Simulation summary

PET-MAD-S 1.6 (machine-learned potential) predicts that orthorhombic CsRb2KI4 (Cmmm, no. 65) has an isotropic shear modulus μ (Hill approximation) of 5.88 GPa, a Young's modulus (Voigt–Reuss–Hill average) of 14.77 GPa, a max. Γ phonon freq. (computed cell) of 105.4 cm⁻¹, a mixing energy relative to Rb3KI4 and Cs3KI4 in the Cmmm structure of -1.575 meV/atom, a Voigt-Reuss-Hill Poisson ratio ν_VRH of 0.256 and a longitudinal wave velocity of the polycrystalline aggregate of 2.270 km s⁻¹. PBEsol gives trigonal Ba3Mg2Cu2As4 (P-3m1, no. 164) an isotropic shear modulus μ (Hill approximation) of 36.47 GPa, a Young's modulus (Voigt–Reuss–Hill average) of 89.44 GPa, an elastic modulus C11 of 106.6 GPa, an elastic modulus C12 of 33.11 GPa and an elastic modulus C13 of 30.24 GPa. PET-MAD-S 1.6 (machine-learned potential) gives hexagonal Ta3Ru2In3 (P-62m, no. 189) an isotropic shear modulus μ (Hill approximation) of 60.89 GPa, a Young's modulus (Voigt–Reuss–Hill average) of 161.7 GPa, an elastic modulus C11 of 241.0 GPa, an elastic modulus C12 of 135.1 GPa, an elastic modulus C13 of 98.38 GPa and an elastic modulus C33 of 261.6 GPa. PET-MAD-S 1.6 (machine-learned potential) gives tetragonal Y5AgIn4 (P4/mmm, no. 123) an isotropic shear modulus μ (Hill approximation) of 28.56 GPa, a Young's modulus (Voigt–Reuss–Hill average) of 73.61 GPa, an elastic modulus C11 of 82.59 GPa, an elastic modulus C12 of 38.25 GPa, an elastic modulus C13 of 49.17 GPa and an elastic modulus C33 of 86.55 GPa.